{"compound": "CrAu3", "space_group": "Pm-3m", "system": "+2% biaxial strain in the (001) plane", "method": "DFT-PBEsol", "orbital moment of the most magnetic element [μB]": -0.035, "mean in-plane stress, positive in tension [GPa]": 1.814}